Computed values

Within HSE06, NbWCu2Al4 [C222] (P-4m2 order) (remark: doubtful: it includes the strain energy of another functional's geometry) is found to have an energy relative to the ordered C2 structure of 7.757 meV per atom.